{"formula": "Ni3In", "sg": "Pm-3m", "case": "-1% uniaxial strain along [110]", "xc": "MACE-MPA-0 (machine-learned potential)", "remark": "without LO-TO splitting", "top zone-centre optical mode [1/cm]": 236}
{"formula": "AlFe₄Hf₃", "sg": "P4/mmm, tetragonal", "xc": "DFT (r2SCAN)", "remark": "metallic, and in good metals electrons carry most of the heat", "Pugh's ductility index (B/G)": 1.95, "longitudinal wave speed c_L [km/s]": 4.85, "transverse sound velocity [km/s]": 2.67, "average sound speed v_avg [km/s]": 2.98, "Debye temperature [K]": 360, "amorphous limit of the lattice thermal conductivity [W/(m K)]": 0.93}
{"formula": "Pd₂YSi", "sg": "P6₃/mmc, hexagonal", "xc": "DFT-PBEsol", "remark": "without LO-TO splitting", "top zone-centre optical mode [1/cm]": 288}
{"formula": "Zr3FeZn2", "sg": "P4/mmm", "xc": "DFT (r2SCAN)", "4d orbital population per Zr atom (occupied states)": 3.4, "mean energy of the filled zirconium 4d states measured from the Fermi level [eV]": -1.86, "3d orbital population per Fe atom (occupied states)": 6.9, "mean energy of the filled iron 3d states measured from the Fermi level [eV]": -1.78, "3d orbital population per Zn atom (occupied states)": 9.9, "mean energy of the filled zinc 3d states measured from the Fermi level [eV]": -7.25}
{"formula": "ZnLiKCl₄", "sg": "P2₁/m, monoclinic", "xc": "hybrid DFT (HSE06)", "theoretical bandgap energy [eV]": 6.0}
{"formula": "Zn₃IrSr₂Ge₄", "sg": "P-4m2, tetragonal", "xc": "DFT (r2SCAN)", "interband ε_2 at 3 eV": 9.6, "interband ε_2 at 5 eV": 8.5}
{"formula": "smirnite (Bi₂O₅Te)", "case": "p-type transport", "xc": "HSE06+SOC", "Seebeck coefficient at 300 K and a carrier concentration of 1e+18 cm⁻³ [μV/K]": 557, "Seebeck coefficient at 300 K and a carrier concentration of 1e+19 cm⁻³ [μV/K]": 360, "Seebeck coefficient at 300 K and a carrier concentration of 1e+20 cm⁻³ [μV/K]": 174, "Seebeck coefficient at 300 K and a carrier concentration of 1e+21 cm⁻³ [μV/K]": 29}
{"formula": "ZnCaSi₃O₈", "sg": "P-1, triclinic", "xc": "hybrid DFT (HSE06)", "theoretical direct band gap [eV]": 6.08, "theoretical band gap with SOC [eV]": 6.08}